Simulation summary

[r²SCAN+rVV10] NiTe2 (0001) on top of HgF2 (111): shortest distance across the interface = 2.97 Å, potential step due to the interface dipole = -1.58 eV
[r²SCAN+rVV10 with HSE06 band edges] In (101) on Sr-terminated SrZrO3 (010) (orthorhombic perovskite type): Φ_Bn = 1.54 eV
[DFT (r2SCAN)] WIr2 (Cmcm): ρλ along the worst axis = 12.0 ×10⁻¹⁶ Ω m²
[DFT (r2SCAN)] La3BO3N2 (Pnma), at 600 K: lattice component of thermal conductivity (κ_l) = 1.7 W/mK, k_L (no isotope scattering) = 1.7 W/mK, lattice thermal conductivity at a grain size of 100 nm = 1.6 W/mK, phononic thermal diffusivity = 0.64 mm²/s, C_V per unit volume = 2.62 MJ/(m³ K), mode-heat-capacity-weighted average anharmonic linewidth as a percentage of frequency = 5.9
[r²SCAN with spin–orbit coupling] monoclinic RhBi2 (remark: The undoped crystal's own electrons and holes change the coefficient by 10 μV/K or more up to 10²⁰ per cm³ at 300 K, up to 10²¹ at 600 K and up to 10²¹ at 900 K, and the second set's often at heavier doping and lower temperature too. Those values, of which some even have their sign reversed, hang on the overlap, and on giving electrons and holes the same relaxation time. HSE06 gives these bands no gap): σ/τ (no doping, third principal direction, T = 300 K) = 9.0 ×10¹⁸ per Ω m s, σ/τ (no doping, third principal direction, T = 600 K) = 16 ×10¹⁸ per Ω m s, σ/τ (no doping, third principal direction, T = 900 K) = 27 ×10¹⁸ per Ω m s
[r²SCAN with HSE06 band edges] Cu3In2GaSe6 (C2), Ni on Cu's site, site 4c at 0.17 0.5 0.33, in the growth that favours it most: formation energy at the VBM for charge state +1 = -0.20 eV, formation energy at the VBM for charge state 0 = 0.46 eV, formation energy at the VBM for charge state -1 = 1.90 eV
[DFT (r2SCAN)] La4PdSn (P21/m): lanthanum 5d occupation number per atom = 2.2, lanthanum 5d band centre (filled states only, Fermi level at zero) = -1.45 eV, lanthanum 4f occupation number per atom = 0.1, lanthanum 4f band centre (filled states only, Fermi level at zero) = -1.28 eV, palladium 4d occupation number per atom = 9.2, palladium 4d band centre (filled states only, Fermi level at zero) = -3.32 eV
[DFT (r2SCAN)] LaYSc2 (Fm-3m): lanthanum 5d occupation number per atom = 2.8, lanthanum 5d band centre (filled states only, Fermi level at zero) = -1.10 eV, lanthanum 4f occupation number per atom = 0.1, lanthanum 4f band centre (filled states only, Fermi level at zero) = -0.39 eV, yttrium 4d occupation number per atom = 2.2, yttrium 4d band centre (filled states only, Fermi level at zero) = -0.89 eV
[DFT (r2SCAN)] LaTmS3 (P21/m): ratio of bulk to shear moduli (K/G) = 2.08, compressional wave velocity = 4.79 km s⁻¹, transverse speed of sound = 2.60 km s⁻¹, mean sound velocity v_m = 2.90 km s⁻¹, θ_D = 302 K, κ_L,min = 0.68 W/mK
[hybrid DFT (HSE06)] CaDy2S4 (I-42d): density = 5.62 g/cm^3, energy relative to competing phases = 41 meV per atom
[DFT (r2SCAN)] BaCr2H6 (Cmmm): magnetization M = 0.00 Bohr magnetons per atom
[DFT (r2SCAN)] La3Zr (I4/mmm): average Bader volume of La = 30.8 Å^3, average Bader volume of Zr = 36.3 Å^3